First-principles data

Calculations on primitive tetragonal YRh4B4 with r²SCAN yield a distance to the convex hull of 19 meV per atom, an atomisation energy per atom of 6.27 eV/atom, an electronic density of states at the Fermi level N(EF) of 0.47 per eV per atom, a bare linear specific-heat coefficient γb of 9.99 mJ/(mol K²) and a D_calc of 8.64 g/cm^3. In the lab, it shows a Sommerfeld coefficient of 27.99 mJ/(mol K²) (CeCo4B4 type, heat capacity).
With r²SCAN, we obtain for HfNiSi3 (Cmmm, orthorhombic) a distance to the convex hull of 31 meV per atom, an atomisation energy per atom of 5.54 eV/atom, an electronic density of states at the Fermi level N(EF) of 0.18 per eV per atom, a bare linear specific-heat coefficient γb of 2.10 mJ/(mol K²), a D_calc of 7.27 g/cm^3 and a DFT+SOC formation energy of -0.534 eV/atom.
With r²SCAN, we obtain for NiZnGa (Pmmm, orthorhombic) a distance to the convex hull of 50 meV per atom, an atomisation energy per atom of 3.27 eV/atom, an electronic density of states at the Fermi level N(EF) of 0.36 per eV per atom, a bare linear specific-heat coefficient γb of 2.52 mJ/(mol K²) and a D_calc of 7.27 g/cm^3.
With r²SCAN, we obtain for Nb6PtCu (Pm-3) a distance to the convex hull of 41 meV per atom, an atomisation energy per atom of 6.23 eV/atom, an electronic density of states at the Fermi level N(EF) of 1.19 per eV per atom, a bare linear specific-heat coefficient γb of 22.40 mJ/(mol K²), a D_calc of 9.98 g/cm^3 and a DFT+SOC formation energy of -0.217 eV/atom.
Calculations on Ti4Ru5Al (P4/mmm, tetragonal) with r²SCAN yield a distance to the convex hull of 11 meV per atom, an atomisation energy per atom of 6.23 eV/atom, an electronic density of states at the Fermi level N(EF) of 0.22 per eV per atom, a bare linear specific-heat coefficient γb of 5.1 mJ/(mol K²) and a D_calc of 8.46 g/cm^3.
Calculations on FeCo2CuN (P4/mmm, tetragonal) with r²SCAN yield a distance to the convex hull of 108 meV per atom, an atomisation energy per atom of 4.54 eV/atom, an electronic density of states at the Fermi level N(EF) of 0.58 per eV per atom, a bare linear specific-heat coefficient γb of 6.85 mJ/(mol K²) and a D_calc of 7.97 g/cm^3.
Calculations on Rb3Np2S7 (Cmmm, orthorhombic) with r2SCAN+rVV10 yield a distance to the convex hull of 133 meV per atom, an atomisation energy per atom of 4.24 eV/atom, an electronic density of states at the Fermi level N(EF) of 0.16 per eV per atom, a bare linear specific-heat coefficient γb of 4.4 mJ/(mol K²), a D_calc of 4.73 g/cm^3 and a DFT+SOC formation energy of -1.440 eV/atom.
With r2SCAN+rVV10, we obtain for Cs2YThS4 (P2/m) a distance to the convex hull of 32 meV per atom, an atomisation energy per atom of 5.12 eV/atom, an electronic density of states at the Fermi level N(EF) of 0.43 per eV per atom, a bare linear specific-heat coefficient γb of 8.08 mJ/(mol K²), a D_calc of 5.06 g/cm^3 and a DFT+SOC formation energy of -2.051 eV/atom.
Calculations on Ca3EuPt2Si6 (P6/mmm) with r²SCAN yield a distance to the convex hull of 0.0 meV per atom, an atomisation energy per atom of 4.86 eV/atom, an electronic density of states at the Fermi level N(EF) of 0.24 per eV per atom, a bare linear specific-heat coefficient γb of 6.8 mJ/(mol K²), a D_calc of 5.56 g/cm^3 and a DFT+SOC formation energy of -0.877 eV/atom.
Calculations on Mn7Pd9 (I4/mmm, tetragonal) with r²SCAN yield a distance to the convex hull of 0.0 meV per atom, an atomisation energy per atom of 4.24 eV/atom, an electronic density of states at the Fermi level N(EF) of 0.25 per eV per atom, a bare linear specific-heat coefficient γb of 9.4 mJ/(mol K²) and a D_calc of 9.43 g/cm^3.
Calculations on La3Zn2Si3 (Cmcm, orthorhombic) with r²SCAN yield a distance to the convex hull of 75 meV per atom, an atomisation energy per atom of 4.26 eV/atom, an electronic density of states at the Fermi level N(EF) of 0.69 per eV per atom, a bare linear specific-heat coefficient γb of 12.96 mJ/(mol K²) and a D_calc of 5.61 g/cm^3.
Calculations on La2Ir2Sn (Immm, orthorhombic) with r²SCAN yield a distance to the convex hull of 58 meV per atom, an atomisation energy per atom of 5.88 eV/atom, an electronic density of states at the Fermi level N(EF) of 0.72 per eV per atom, a bare linear specific-heat coefficient γb of 8.55 mJ/(mol K²), a D_calc of 10.9 g/cm^3 and a DFT+SOC formation energy of -0.796 eV/atom.